- MgCd$_{4}$Te$_{3}$S$_{2}$ [Cm, monoclinic]: r2SCAN+D3(BJ) (remark: doubtful: it includes the strain energy of another functional's geometry) energy of mixing from MgCd4Te5 and MgCd4S5 in the Imm2 structure 34.43 meV/atom